Computed values

Crystal	Space group	Theory	Result
CoPt2	#71	r2SCAN-L	unit cell volume (Z = 2) 85.99 Å³
Sc11Ir4Sn9	#65	r²SCAN	unit cell volume 997.4 Å³; number of formula units Z 2
SnP2S6	#146	PET-OMat-S+D3(BJ) (machine-learned potential)	unit cell volume (hexagonal axes) 603.2 Å³; number of atoms in the cell 27
CdTe	#139	GGA-PBE	unit cell volume 114.9 Å³; number of atoms in the cell 4; volume per atom 28.73 Å³
Ti3VC2Ga2	#156	GGA-PBEsol	unit cell volume (Z = 1) 102.8 Å³
chalcopyrite CuInSe2	#122	BEEF-vdW	unit cell volume (16 atoms) 418.6 Å³
TiSnS3Te	#156	PBE+D3(BJ)	unit cell volume 134.7 Å³; number of atoms in the cell 6
L21 Ni2VGa	-	vdW-DF2	unit cell volume 209.4 Å³; number of formula units Z 4